Computed values

PtSi₃P₂ [P1], evaluated at temperature T = 600 K
functional: r2SCAN
lattice contribution to the thermal conductivity along a within one grain of size 100 nm: 5.3 W m⁻¹ K⁻¹
κL ∥ b (within one 100 nm grain): 5.7 W m⁻¹ K⁻¹
κL along c in a single 100 nm grain: 5.1 W m⁻¹ K⁻¹